Computed values

Ba1 O3 Zn2 [Immm] | optB88-vdW | volume of the unit cell (12 atoms) 163.0 Å³ | volume per atom 13.58 Å³
Cr1 Ir5 Sc6 [Immm] | DFT (PBEsol) | unit-cell volume (Z = 2) 394.2 Å³
Hf2 N2 Ti1 [C2/m] | vdW-DF2 | volume of the conventional unit cell (10 atoms) 138.0 Å³
μ-Ta₇Fe₆ | MACE-MPA-0 (machine-learned potential) | unit cell volume (hexagonal axes) 573.6 Å³ | number of formula units Z 3 | volume per atom 14.71 Å³
Y5CoTe2 [Pnma] | r2SCAN+rVV10 | unit cell volume (32 atoms) 843.8 Å³
Al24 Ga7 Mn1 N32 [Cm] | r2SCANh | conventional cell volume 1357 Å³ | number of formula units Z 2 | volume per atom 10.60 Å³
ordered In₀.₂₅Al₀.₇₅P₀.₅Sb₀.₅ [Cm] | PET-OMat-S (machine-learned potential) | volume of the unit cell (16 atoms) 422.4 Å³ | volume per atom 26.40 Å³
Ge1 Ni5 [Cmmm] | DFT (r2SCAN) | volume of the unit cell 130.5 Å³ | number of formula units Z 2
Cd2 Hg1 Se2 Te2 Zn1 [Cm] | DFT (PBEsol) | unit cell volume 950.1 Å³ | number of formula units Z 4
Cu1 Sb1 Te1 [Pnma] | DFT (r2SCAN) | unit cell volume (Z = 4) 341.3 Å³
Hf4 K1 N9 Nb2 [P2/m] | DFT (r2SCAN) | unit cell volume (16 atoms) 223.4 Å³
B5AlAs2Sb4 [P3m1] | DFT (PBEsol) | volume of the conventional unit cell (12 atoms) 212.0 Å³
CsRbHfBr6 [I-4] | TM (remark: doubtful) | cell volume 601.9 Å³ | number of atoms in the cell 18
Mo8 Ta3 W1 [Immm] | EAM (force field) | unit-cell volume (24 atoms) 388.0 Å³
Ba3 O9 Y4 [P6₃22] | DFT (r2SCAN) | cell volume 545.6 Å³ | number of formula units Z 2
Br6 Cu1 Tl3 [P2₁/c] | r2SCAN+rVV10 | cell volume V 589.4 Å³ | number of formula units Z 2
C1 Cl1 Y1 [C2/m] | rev-vdW-DF2 | unit cell volume 235.0 Å³ | number of atoms in the cell 12 | volume per atom 19.58 Å³
Al1 Ga3 N4 [P4̄3m] | GFN1-xTB (tight binding) | unit-cell volume 102.1 Å³ | number of formula units Z 1
Ac2 Cl2 Se1 [R3̄m] | r2SCAN+rVV10 | cell volume (hexagonal axes) 471.1 Å³ | number of formula units Z 3
pyrite-type palladium dinitride [Pa3̄] | GAM | unit cell volume 162.6 Å³ | number of atoms in the cell 12 | volume per atom 13.55 Å³
Bi2 S9 Si3 [P6₃/m] | r2SCAN+D3(BJ) | unit-cell volume (Z = 2) 722.0 Å³ | volume per atom 25.78 Å³
orthorhombic Bi2Se3 [Pnma] | r2SCAN+rVV10 | unit cell volume 569.0 Å³ | number of formula units Z 4
ordered PbZnS₀.₅Se₁.₅ [R3m] | DFT (r2SCAN) | unit cell volume (hexagonal axes) 684.7 Å³ | number of atoms in the cell 24
TiSi3O8 [R3m] | SevenNet-l3i5 (machine-learned potential) | volume of the unit cell (hexagonal axes) 684.5 Å³ | number of atoms in the cell 36 | volume per atom 19.01 Å³
Ag1 In1 Li2 [F4̄3m] | DFT (PBEsol) | unit cell volume (16 atoms) 272.1 Å³
Cd1 Sn1 Te3 [R3m] | MACE-MPA-0 (machine-learned potential) | cell volume V (hexagonal axes, Z = 3) 463.4 Å³ | volume per atom 30.89 Å³
Cu2CoSiSe2Te2 [C2] | r2SCAN+rVV10 (remark: not the ground state) | cell volume (Z = 2) 367.2 Å³
Hf1 O4 Sn1 [R3̄m] | SevenNet-l3i5 (machine-learned potential) | unit-cell volume (hexagonal axes, Z = 6) 405.1 Å³ | volume per atom 11.25 Å³
phosphorus(V) sulfide [C2] | r2SCAN+rVV10 | conventional cell volume (Z = 2) 324.0 Å³
Cd3 Te4 Zn1 [P4̄3m] | bond-order (force field) | volume of the unit cell 258.1 Å³ | number of formula units Z 1
Cd1 Pb4 S5 [I4/m] | DFT (PBEsol) | cell volume V (20 atoms) 490.9 Å³
Al1 Ga1 Mo1 [I4₁/amd] | hybrid DFT (HSE06) | cell volume V (24 atoms) 357.4 Å³